Cs₂LiAlH₆ in P3̄m1 by r2SCAN meta-GGA → Al–H nearest-neighbor distance 1.76 Å, Li–H nearest-neighbor distance 1.97 Å, Cs–H nearest-neighbor distance 3.12 Å